trigonal Mg3Sb2, temperature: 600
functional: self-consistent phonons (a learned potential corrected by r²SCAN, on DFT's structure as the potential relaxed it when warm)
SCPH lowest static phonon frequency of the superlattice at 600 K with an interatomic potential corrected to the r2SCAN level: 18 cm-1
static frequency of the softest cell-doubling mode at 600 K (SCPH, r2SCAN-corrected potential): 27 cm-1
static frequency of the lowest Γ-point optical phonon at 600 K from SCPH with an r2SCAN-corrected potential: 70 cm-1
anharmonicity score σ^A at 600 K from SCPH using an r2SCAN-corrected MLIP: 0.41
V(600 K) from SCPH with an ML potential corrected to r²SCAN: 27.07 Å3/atom
F_vib(600 K, SCPH, r2SCAN-corrected MLIP): -174.7 meV/atom

Sr3SiI2 (space group C2/m, #12), spin-restricted
functional: r²SCAN+rVV10
heat of formation: -1.26 eV/atom

UCsO3Cl (space group P2_1/m, #11)
functional: r²SCAN
density: 5.43 g/cm3
E_compound − E_competing phases: -38 meV/atom
energy of cohesion: 5.60 eV/atom

TaSiAs (space group P4/nmm, #129)
functional: GGA-PBE
bulk elastic modulus: 160 GPa

AlRbO2 (space group I-42d, #122)
functional: HSE
theoretical direct band gap: 5.73 eV

Ga2TeSe (space group P3m1, #156), sheet, 2 monolayers
functional: PBE+D3(BJ)
cleaving energy: 0.34 J m⁻²

SrTaCrB6 (space group Imm2)
functional: r²SCAN
density: 6.74 g/cm3
energy of cohesion: 6.02 eV/atom
N(E_F): 0.263 per eV per atom

UO2F2 (space group R-3m)
functional: an independent-particle absorption spectrum (r²SCAN+rVV10, shifted to HSE06's gap)
birefringence (λ = 589 nm): 0.310
index of refraction at 589 nm: 1.70
theoretical optical absorption edge minus bandgap: 0.43 eV

CsAu3Tl2As2 (space group R-3m)
functional: r²SCAN+rVV10
density: 9.84 g/cm3
energy of cohesion: 3.12 eV/atom

Cu2TlLi2Te3 (space group P-4m2, #115)
functional: r²SCAN
density: 6.29 g/cm3
E_compound − E_competing phases: 78 meV/atom
energy of cohesion: 2.97 eV/atom
N(E_F): 0.39 per eV per atom

AlCuRuNb (space group Pmmm, #47), +2.4% (001) biaxial strain
functional: LAK
density of states N(E) averaged over approximately E_F ± 0.2 eV: 0.436 states/eV per atom
average band velocity magnitude at E_F: 5.512 10⁵ m/s

AlNS2Cl6 (space group Imm2, #44)
functional: HSE06+D3
net magnetic moment μ: 0.00 μB/atom

TaHf2C3 (space group P-3m1, #164)
functional: GGA-PBEsol
heat of formation: -0.95 eV/atom

Te2Cl (space group C2/m, #12)
functional: r²SCAN+D4
heat of formation: -0.30 eV/atom

FeSr2O3F (space group P4/nmm, #129), -0.5% (001) biaxial strain
functional: r²SCAN
largest local spin magnetic moment μ_spin: 3.945 μB

1T-SnS2, start: r²SCAN
functional: G₀W₀@r²SCAN
minimum direct band gap E_g (G0W0 on r2SCAN): 2.96 eV
E_g,dir − E_g (G0W0 on r2SCAN): 0.37 eV
expt.: smallest direct gap 2.88 eV (CdI2 type (C6), direct transition, optical absorption)

YInSc2N4 (space group Cmmm, #65)
functional: GGA-PBEsol
theoretical smallest direct gap: 0.710 eV

hexagonal InN, +3.6% (0001) biaxial strain, out-of-plane dimension fixed
functional: GGA-PBE
E_strained − E_unstrained: 33.87 meV/atom
average in-plane stress (σ_xx + σ_yy)/2 (tensile > 0): 8.877 GPa

TiTaAl2 (space group P4/mmm)
functional: PBEsol+SOC
density of states N(E) averaged over approximately E_F ± 0.2 eV: 0.661 states/eV per atom
average band velocity magnitude at E_F: 3.966 10⁵ m/s

FeV4Ge3 (space group I4/mcm, #140)
functional: r²SCAN
heat of formation: -0.35 eV/atom

Rb2IO6N (space group Cm, #8)
functional: HSE
theoretical direct band gap: 4.12 eV

CuIrNb2 (space group Pmm2, #25)
functional: PET-OMat-S (machine-learned potential)
atomic volume: 15.8 Å3/atom

AuLaSb2 (space group P4/nmm, #129)
functional: r²SCAN
density: 9.07 g/cm3
E_compound − E_competing phases: 39 meV/atom
energy of cohesion: 3.98 eV/atom
N(E_F): 0.24 per eV per atom

AlB2-type Ga2Ca (space group P6/mmm, #191)
functional: r²SCAN
hyperbolic bandwidth: 0.00 eV
chroma C*: 21
lightness L*: 77
a* (+ red, − green): -1
CIELAB b*: 21
minimum ħω_p over polarizations: 4.34 eV

Rb2Au3GeAs (space group R3m)
functional: r²SCAN+rVV10
density: 7.46 g/cm3
E_compound − E_competing phases: 86 meV/atom
energy of cohesion: 3.19 eV/atom
N(E_F): 0.07 per eV per atom

SiCNCl3 (space group R3m, #160)
functional: r²SCAN+D4
net magnetic moment μ: 0.00 μB/atom

ZrNiLi2O4 (space group I-4m2, #119)
functional: r²SCAN
density: 4.96 g/cm3
E_compound − E_competing phases: 11 meV/atom
energy of cohesion: 5.61 eV/atom

B2 AlCo (space group Pm-3m, #221), +0.75% strain applied along the [110] axis
functional: SevenNet-l3i5 (machine-learned potential)
lowest optical phonon frequency at Γ (imaginary shown as negative): 290.9 cm-1

RuPo2 (space group P-31m, #162)
functional: r²SCAN+rVV10
heat of formation: 0.02 eV/atom

FeHgF5 (space group Immm, #71)
functional: r²SCAN
net magnetic moment μ: 0.00 μB/atom

WTaN (space group P3m1, #156)
functional: r²SCAN
heat of formation: -0.37 eV/atom

Rb2LiCoF6 (space group Fm-3m)
functional: r²SCAN+U
saturation magnetization: 0.00 T
lowest energy among non-FM spin configurations, referenced to FM: -1 meV per magnetic atom